According to PBEsol, InAuO (P-42m) has a volume of the conventional unit cell of 235.9 Å³, a number of atoms in the cell of 12 and a volume per atom of 19.66 Å³.

According to LDA, YLiSe2 (P-3m1, no. 164) has a conventional cell volume of 86.46 Å³ and a number of atoms in the cell of 4.

According to PET-OMat-S (machine-learned potential), PtAg4Sn (C2/m, no. 12) has a conventional cell volume of 218.4 Å³ and a number of formula units Z of 2.

According to HSEsol, Mg2Hg2TeSe3 (C2, no. 5) has a unit cell volume of 456.3 Å³, a number of formula units Z of 2 and a volume per atom of 28.52 Å³.

According to r2SCAN, Na3LiMo2O8 (P4_332, no. 212) has a unit cell volume of 707.8 Å³, a number of formula units Z of 4 and a volume per atom of 12.64 Å³.

According to PBE, LaOBr (P4/nmm, no. 129) has a unit cell volume (6 atoms) of 148.1 Å³.

At the HSE06 level, WRu2Zn (Fm-3m, no. 225) shows a conventional cell volume of 222.6 Å³ and a number of formula units Z of 4.

At the GFN1-xTB (tight binding) level, CSi5 (C2/m, no. 12) shows a volume of the unit cell of 433.5 Å³ and a number of formula units Z of 4.

At the GFN1-xTB (tight binding) level, MgTi2O5 (Cmc21) shows a conventional cell volume of 319.7 Å³ and a number of atoms in the cell of 32.

At the HSE06+D3(BJ) level, AlSe (Fm-3m, no. 225) shows a cell volume of 150.8 Å³, a number of atoms in the cell of 8 and a volume per atom of 18.85 Å³.

At the PBE level, TaVSe5 (Pm, no. 6) shows a volume of the conventional unit cell (7 atoms) of 230.8 Å³.

At the r2SCAN level, ZrRh2Li (P4/mmm, no. 123) shows a volume of the unit cell (Z = 1) of 59.80 Å³.

According to r2SCAN, BaPd2AuP (P4/nmm, no. 129) has a cell volume V of 206.6 Å³ and a number of formula units Z of 2.

According to r2SCAN, Ag3NbS4 (Pmn21) has a unit cell volume of 374.6 Å³ and a number of formula units Z of 2.

At the r2SCAN level, Cu2In3Bi (Fmm2, no. 42) shows a unit cell volume of 498.7 Å³ and a number of atoms in the cell of 24.

At the rev-vdW-DF2 level, Cd3SSeTe (Imm2, no. 44) shows a unit cell volume (Z = 2) of 362.8 Å³.

According to r2SCAN+U, Mn2VO6 (P-1, no. 2) has a volume of the unit cell of 211.9 Å³ and a number of formula units Z of 2.

According to r2SCAN, Ga4SbBi3 (R3m, no. 160) has a unit cell volume (hexagonal axes, 24 atoms) of 748.8 Å³ and a volume per atom of 31.20 Å³.

According to PBEsol+D3, ZnSnO3 (R32) has a volume of the conventional unit cell (hexagonal axes) of 342.2 Å³, a number of atoms in the cell of 30 and a volume per atom of 11.41 Å³.

According to r2SCAN, Fr3CsBr4Cl4 (Amm2, no. 38) has a cell volume V (24 atoms) of 1045 Å³.

At the PBEsol level, In3BiTe (P2_1/m, no. 11) shows a conventional cell volume of 298.8 Å³ and a number of atoms in the cell of 10.

According to LAK, Al (P-62m) has a unit cell volume of 145.5 Å³ and a number of atoms in the cell of 9.

According to PBEsol, B1 CdTe has a cell volume V of 214.4 Å³ and a number of formula units Z of 4.

At the rigid-ion Morse (force field) level, SnSiGe2O8 (P-1) shows a conventional cell volume (12 atoms) of 116.7 Å³.

At the PBEsol level, TiNb3Ru6Al2 (P-3m1) shows a unit-cell volume (Z = 1) of 173.8 Å³.

At the LDA level, ZrIn2Al (I-4m2, no. 119) shows a unit-cell volume of 158.8 Å³ and a number of atoms in the cell of 8.

According to PET-OMat-S (machine-learned potential), OsGaIn (I4mm, no. 107) has a unit cell volume (6 atoms) of 101.3 Å³ and a volume per atom of 16.89 Å³.

At the r2SCAN+rVV10 level, HfNbS4 (C2/m, no. 12) shows a unit cell volume (Z = 2) of 249.4 Å³.

At the r2SCAN+D4 level, zavaritskite (BiOF) (P4/nmm) shows a volume of the unit cell of 86.22 Å³ and a number of atoms in the cell of 6.

At the vdW-DF2 level, VNi2Ag (P4/mmm, no. 123) shows a unit cell volume (Z = 1) of 57.30 Å³.

At the rev-vdW-DF2 level, Zn2HgSe3 (P1, no. 1) shows a unit cell volume of 272.6 Å³, a number of formula units Z of 2 and a volume per atom of 22.71 Å³.

At the r2SCAN level, CeCoSi2 (Cmcm, no. 63) shows a unit-cell volume (16 atoms) of 265.6 Å³.